Calculated properties

DFT-r2SCAN run on LaPdGa (space group Pnma) finished: net magnetic moment = 0.00 μB/formula unit
SCAN+rVV10 run on rutile molybdenum dioxide (space group #136) finished: net magnetic moment = 2.00 μB/formula unit
DFT-r2SCAN run on GdCu2In (space group Fm-3m) finished: net magnetic moment = 0.00 μB/formula unit
DFT-r2SCAN run on TiFeAs (space group #189) finished: net magnetic moment = 0.00 μB/formula unit
DFT-HSE06 run on DyMoO4Br (space group #2) (remark: 4f moments left out) finished: net magnetic moment = 0.00 μB/formula unit
r2SCAN+rVV10 run on HfO(NO3)2 (hafnium oxynitrate) (space group #60) finished: net magnetic moment = 0.00 μB/formula unit
DFT-r2SCAN run on Ga4SnO8 (space group #12) finished: net magnetic moment = 0.00 μB/formula unit
r2SCAN+rVV10 run on Ag2Ti(BF4)F7 (space group P-4) finished: net magnetic moment = 0.00 μB/formula unit
r2SCAN+U run on Na5Al3Cr2O10 (space group #12) finished: net magnetic moment = 0.00 μB/formula unit
DFT-r2SCAN run on Zr2FeBiTe2 (space group P-4m2) (remark: another spin order may be lower) finished: net magnetic moment = 1.72 μB/formula unit
DFT-r2SCAN run on MoCo3Ge4 (space group #146) (remark: another spin order may be lower) finished: net magnetic moment = 2.86 μB/formula unit
DFT-r2SCAN run on Mg2Rh2PdSn4 (space group I-4m2) finished: net magnetic moment = 0.00 μB/formula unit
r2SCAN+rVV10 run on BaPb2Bi2 (space group R-3m) finished: net magnetic moment = 0.00 μB/formula unit
DFT-r2SCAN run on WNiP2 (space group P63/mmc) finished: net magnetic moment = 0.00 μB/formula unit
r2SCAN+U run on BaYFeO4 (space group #62) (remark: the magnetic order is undecided) finished: net magnetic moment = 0.00 μB/formula unit
DFT-r2SCAN run on NaCu2F6 (space group P41) finished: net magnetic moment = 0.00 μB/formula unit
DFT-PBEsol run on Fe2CuCo2NiCd2 (space group #115) (remark: another spin order may be lower) finished: net magnetic moment = 8.53 μB/formula unit
DFT-r2SCAN run on Cr4NbGa3 (space group #139) (remark: another spin order may be lower) finished: net magnetic moment = 9.65 μB/formula unit
revPBE run on L12 Fe3Ge finished: net magnetic moment = 6.35 μB/formula unit
HSE06+D3 run on V2OCl4 (space group #2) (remark: the magnetic order is undecided) finished: net magnetic moment = 4.00 μB/formula unit
DFT (LDA) run on rutile vanadium dioxide (space group #136) finished: net magnetic moment = 0.92 μB/formula unit
DFT-HSE06 run on Sb2Si3O9 (space group P63/m) finished: net magnetic moment = 0.00 μB/formula unit
DFT-r2SCAN run on CuZnS2 (space group #156) finished: net magnetic moment = 0.00 μB/formula unit
EV93 run on CuCo5Ge3 (space group #193) finished: net magnetic moment = 2.69 μB/formula unit
r2SCAN+rVV10 run on W2N3 (ditungsten trinitride) (space group #166) finished: net magnetic moment = 0.00 μB/formula unit
r2SCAN+rVV10 run on elpasolite Cs2NaLuCl6 (space group Fm-3m) finished: net magnetic moment = 0.00 μB/formula unit
DFT (LDA) run on Fe3Al (triiron aluminide) (space group #225) finished: net magnetic moment = 6.02 μB/formula unit
DFT-r2SCAN run on Al23B50 (space group P-1) finished: net magnetic moment = 0.00 μB/formula unit
DFT-r2SCAN run on Ni2Si3P5 (space group #44) finished: net magnetic moment = 0.00 μB/formula unit
DFT-r2SCAN run on Mg5Pd10Si16 (space group #216) finished: net magnetic moment = 0.00 μB/formula unit
DFT-r2SCAN run on NbPdSi (space group Pnma) finished: net magnetic moment = 0.00 μB/formula unit
DFT-r2SCAN run on Sr2MnBiO6 (space group #12) (remark: another spin order may be lower) finished: net magnetic moment = 3.36 μB/formula unit